- MgBi2O5 [Pbca, orthorhombic]: r2SCAN cell volume V 893.4 Å³, number of atoms in the cell 64, volume per atom 13.96 Å³
- TaAu5 [C2/m]: r2SCAN-L cell volume V (12 atoms) 217.0 Å³
- olivine lithium manganese phosphate: B3LYP cell volume V (Z = 4) 308.8 Å³
- uranium diboride [P6/mmm, hexagonal]: r2SCAN+D4 cell volume V (3 atoms) 33.09 Å³